At the r²SCAN+rVV10 level, Ca₂Si(001) [Pnma]/Ca₂Ge(001) [Pnma] shows an interface separation energy of 1.67 J m⁻², a smallest cross-interface atomic separation of 2.97 Å and an interface dipole Δ of -0.0433 eV.
At the DFT-PBEsol level, the (20-21) surface of Mo2ZnN (space group P63/mmc) (remark: perhaps lowered by a distortion) shows a surface formation energy of 2.2 J m⁻².
At the r²SCAN+rVV10 level, NpBiK₂S₄ (space group P2/m) shows a density-of-states mass of conduction electrons of 0.85 m₀, an effective density of states for electrons at T = 300 K of 2e+19 cm⁻³, a gap to the next-higher conduction band in the same spin channel of 0.02 eV, a hole effective mass m_p* of 12 m₀, a hole density-of-states effective mass of 9.6 m₀ and an effective DOS N_v (T = 300 K) of 7.5e+20 cm⁻³.
At the DFT-r2SCAN level, pyrochlore Ti₂Sm₂O₇ shows an effective mass of electrons of 1.20 m₀.
According to DFT-r2SCAN, VYB₄ (space group P6/mmm) has a principal EFG component V_zz at the B site of 0.27 ×10²¹ V/m², an asymmetry parameter of the electric field gradient at B of 0.00, a B NQCC (absolute value) of 0.267 MHz and a maximum boron nuclear quadrupole resonance (NQR) frequency of 0.133 MHz.
According to DFT-r2SCAN, Be₄CdS₃Te₂ (space group Imm2) (strained +1.12% in shear between [001] and [100]) has a directional harmonic mean hole mass ⟨1/m_h*⟩⁻¹ of 0.456 m₀, a strain-induced change in total energy of 0.370 meV/atom and a shear component of the stress tensor of 0.543 GPa.
According to DFT-r2SCAN, Mo₃Sc₂Si₄ (space group Pnma) has a ⟨V_Bader⟩(Sc) of 10.7 Å³, a ⟨V_Bader⟩(Mo) of 16.4 Å³ and a ⟨V_Bader⟩(Si) of 17.4 Å³.
At the DFT-r2SCAN level, Rh₅Mg₂B₄ (space group Fmmm) shows a C11 of 332 GPa, a C12 of 97.6 GPa, a C13 of 90.8 GPa, a C22 of 262 GPa, a C23 of 128 GPa and a C33 of 395 GPa.
At the HSE06 + spin-orbit coupling level, holes in Cu2BeGeS4 (space group I-42m) shows a Seebeck coefficient α for a doping density of 1e+18/cm³ at 900 K of 701 μV/K, a Seebeck coefficient α for a doping density of 1e+19/cm³ at 900 K of 503 μV/K, a Seebeck coefficient α for a doping density of 1e+20/cm³ at 900 K of 310 μV/K and a Seebeck coefficient α for a doping density of 1e+21/cm³ at 900 K of 149 μV/K.
At the r²SCAN+rVV10 level, PbIBr₂ (space group C2/m) shows a Pb 6s electron count per atom (filled states) of 2.0, an occupied Pb 6s band centre relative to the VBM of -6.81 eV, a Pb 6p electron count per atom (filled states) of 1.4, an I 5p electron count per atom (filled states) of 5.0, an occupied I 5p band centre relative to the VBM of -1.88 eV and a Br 4p electron count per atom (filled states) of 5.4.
According to r²SCAN+rVV10, InBaAsO (space group Pmc2₁) has an energy above hull (E_hull) of 83 meV/atom, an E_coh per atom of 4.23 eV per atom and a calculated density of 5.13 g/cm^3.
According to r²SCAN with HSE06 band edges, v_Mg in ordered Mg₀.₂₅Cd₀.₇₅O (space group P4̄3m) (remark: further charges may be stable) has a ZPL of the conduction-band-to-defect transition (initial charge state +2) of 0.94 eV and a configuration-coordinate crossing-point barrier for electron capture by the +2 charge state of 0.00 eV.